Simulation summary

trigonal Mg3Nb6O11 (01-12) with a tetragonal CdSiAs2 (101) overlayer by r2SCAN+rVV10 with HSE06 band edges -> valence band offset Ev(film) − Ev(substrate) 0.40 eV, conduction band offset Ec(film) − Ec(substrate) 0.68 eV
rhombohedral LiTaO3 (11-20) with a rhombohedral ZnSnF6 (11-20) overlayer by r2SCAN+rVV10 with HSE06 band edges -> valence band offset Ev(film) − Ev(substrate) -2.45 eV, conduction band offset Ec(film) − Ec(substrate) -1.37 eV